CrCo₇ intermetallic (P4/mmm) (ε_biax = -3% in the (001) plane) was studied in PBEsol+DMFT, where its largest lasting magnetic moment of any d shell in the paramagnetic regime equals 0.816 μB, its instantaneous d-shell moment (maximum over sites) equals 2.078 μB and its quasi-particle mass in units of the bare band mass equals 1.815.